First-principles data

When Co$_{3}$NiSi$_{8}$ (R-3m, #166) is calculated with DFT-PBE, the lattice constant a is 3.794 Å, the lattice constant c is 37.26 Å, the density is 4.937 g/cm³, the mean distance to the nearest neighbour is 2.302 Å, the shortest distance from Si to its first shell of neighbours is 2.279 Å and the longest distance from Si to its first shell of neighbours is 2.695 Å.
When Sn$_{4}$C$_{3}$Ge (P3m1, #156) (under 8 GPa) is calculated with rev-vdW-DF2, the density of states within about 0.2 eV of the Fermi level is 0.231 states/eV per atom.
We ran DFT (LDA) on cerium(III) nitride (Fm-3m, #225) and found that its calculated band gap is 0.00 eV. As measured, CeN (Fm-3m) has a band gap of 0 eV (a metal, no gap).
We ran TPSS on rhombohedral tetraaluminium tricarbide (R-3m, #166) (biaxial ε$_{∥}$ = -1%, (0001) plane) and found that its calculated smallest direct gap is 1.960 eV.
When half-Heusler NbRuSb (F-43m, #216) (temperature: 300) is calculated with DFT (r2SCAN), the share of the heat-carrying phonons' scattering that is by four-phonon collisions at 300 K by the Boltzmann equation in r2SCAN is 4 % and the free path beyond which half of the heat is carried at 300 K by the Boltzmann equation in r2SCAN is 68.1 nm.
When Cs$_{2}$Fe$_{4}$O$_{9}$ (P-3m1, #164) is calculated with r²SCAN+U, the density is 4.09 g/cm³.
When LiAuS (Fddd, #70) is calculated with r²SCAN+D4, the formation energy is -0.81 eV per atom.
When copper (Fm-3m, #225) (+1% strain applied along the [111] axis) is calculated with DFT-PBEsol, the lattice constant a is 3.568 Å, the density is 9.293 g/cm³, the mean distance to the nearest neighbour is 2.512 Å, the shortest distance from Cu to its first shell of neighbours is 2.512 Å, the longest distance from Cu to its first shell of neighbours is 2.534 Å and the mean transverse strain is -0.279 %. In experiments on unstrained Cu (Fm-3m), the density is 8.92 g/cm³ (annealed). In experiments on unstrained Cu (fcc, Fm-3m), a = 3.615 Å (precise measurement).
When LiTl$_{2}$InCl$_{6}$ (I4/m, #87) is calculated with r²SCAN+rVV10, the electron effective mass is 0.79 electron masses.
We ran DFT (r2SCAN) on Ca$_{2}$PbH$_{2}$ (I4/mmm, #139) and found that its formation energy is -0.71 eV per atom.
We ran DFT-PBE on RbZnSb (P6$_{3}$/mmc, #194) and found that its volume is 34.8 Å³ per atom.
When MgCdS$_{2}$ (Cm, #8) is calculated with DFT-PBEsol, the mean electronic relative permittivity is 5.051 and the long-wavelength refractive index (mean over directions) is 2.247.